Computed values

r2SCAN meta-GGA predicts that Cu2Ge2S4Se4W (space group P-42m) has a magnetic moment of 0.00 μB per formula unit.
r2SCAN meta-GGA gives InLa2O2 (space group I4/mmm) a magnetic moment of 0.00 μB per formula unit.
DFT-LDA predicts that OSeTiTl (space group Pmm2) has a magnetic moment of 0.00 μB per formula unit.
r2SCAN meta-GGA predicts that Ge6La2Ni (space group Cmce) has a magnetic moment of 0.00 μB per formula unit.
r2SCAN+rVV10 predicts that Mn2TaSi (space group Fm-3m) has a magnetic moment of 1.0 μB per formula unit.
r2SCAN meta-GGA predicts that Al4C2SSe (space group Pc) has a magnetic moment of 0.00 μB per formula unit.
r2SCAN meta-GGA predicts that K2ZrGeSe4 (space group I-42m) has a magnetic moment of 0.00 μB per formula unit.
r2SCAN+rVV10 gives AgBiCu (space group I4/mmm) a magnetic moment of 0.00 μB per formula unit.
GGA-PBEsol gives Fe4Pt3Mn (space group C2/m) (remark: another spin order may be lower) a magnetic moment of 14.85 μB per formula unit.
GGA-PBE predicts that Au3Tm (space group I4/mmm) (remark: 4f moments left out) has a magnetic moment of 0.00 μB per formula unit.
GGA-PBE predicts that As2BaMnNb (space group I-4m2) (remark: another spin order may be lower) has a magnetic moment of 2.13 μB per formula unit.
r2SCAN meta-GGA gives T2-B2SiTa5 (space group I4/mcm) a magnetic moment of 0.00 μB per formula unit.
revPBE+D3 predicts that ε-CoSi has a magnetic moment of 0.00 μB per formula unit.
r2SCAN+rVV10 gives KCd4As3 (space group R-3m) a magnetic moment of 0.00 μB per formula unit.
r2SCAN+rVV10 predicts that CCrLa (space group P4/nmm) has a magnetic moment of 0.00 μB per formula unit.
r2SCAN meta-GGA predicts that O2Pd (space group Pbcn) has a magnetic moment of 0.00 μB per formula unit.
r2SCAN meta-GGA gives As2CsS2Y3 (space group R-3m) a magnetic moment of 0.00 μB per formula unit.
HSE06+D3 gives AsIn2SbSr (space group P-3m1) a magnetic moment of 0.00 μB per formula unit.
r2SCAN meta-GGA gives B6MoO12 (space group R-3) a magnetic moment of 0.00 μB per formula unit.
r2SCAN meta-GGA predicts that O6Sr2TaY (space group P21/c) has a magnetic moment of 0.00 μB per formula unit.
r2SCAN meta-GGA gives Cu2MgSe4Si (space group Pmn21) a magnetic moment of 0.00 μB per formula unit.
GGA-PBEsol gives Ni4Pd (space group I4/m) a magnetic moment of 2.95 μB per formula unit.
r2SCAN meta-GGA predicts that Cl7Co2Cs3O4 (space group Cmm2) (remark: the magnetic order is undecided) has a magnetic moment of 6.00 μB per formula unit.
r2SCAN meta-GGA predicts that MnPd6V2 (space group C2/m) (remark: other calculations of this phase find no net moment) has a magnetic moment of 6.75 μB per formula unit.
r2SCAN meta-GGA gives Mn2OSe (space group I-42d) (remark: not the ground state) a magnetic moment of 10.0 μB per formula unit.
r2SCAN meta-GGA predicts that Au8In4Al7 (space group Pm) has a magnetic moment of 0.00 μB per formula unit.
GGA-PBE gives Sc3Ir (space group Pm-3m) a magnetic moment of 0.00 μB per formula unit.
r2SCAN+rVV10 gives MnTe2Ti (space group C2/m) a magnetic moment of 1.87 μB per formula unit.
HSE06 hybrid DFT predicts that In2Te3 (space group Cc) has a magnetic moment of 0.00 μB per formula unit.
r2SCAN meta-GGA gives InO6Sc3 (space group R-3) a magnetic moment of 0.00 μB per formula unit.
r2SCAN meta-GGA gives HfO3Pb (space group Pna21) a magnetic moment of 0.00 μB per formula unit.
r2SCAN meta-GGA predicts that F9GaK3Li2 (space group P-3m1) has a magnetic moment of 1.00 μB per formula unit.